Q: What does r2SCAN meta-GGA give for PtRu₂U (P4/mmm)?
A: The energy released on reaction with ice is 1.85 eV per molecule.

Q: What does r2SCAN meta-GGA give for GeSU (P4/nmm)?
A: The energy released on reaction with ice is 2.54 eV per molecule.

Task: estimate the r2SCAN meta-GGA result for C₂UV (Pnma).
Answer: energy released on reaction with ice 2.96 eV per molecule

Task: estimate the r2SCAN meta-GGA result for AlO₄V (C2/m) (remark: the crystal is unstable).
Answer: energy released on reaction with ice 0.16 eV per molecule

Task: estimate the r2SCAN meta-GGA result for Pt₇U₃ (I4/mmm) (remark: the crystal is unstable).
Answer: energy released on reaction with ice 1.89 eV per molecule

Task: estimate the r2SCAN meta-GGA result for O₃SrZr (R3̄c).
Answer: energy released on reaction with ice 0.09 eV per molecule

Q: What does r2SCAN meta-GGA give for N₂U (I4₁/acd)?
A: The energy released on reaction with ice is 0.96 eV per molecule.

Task: estimate the r²SCAN+rVV10 result for ordered U₃Ni₃Sb₂.₅As₁.₅ (R3) (remark: the crystal is unstable).
Answer: energy released on reaction with ice 3.05 eV per molecule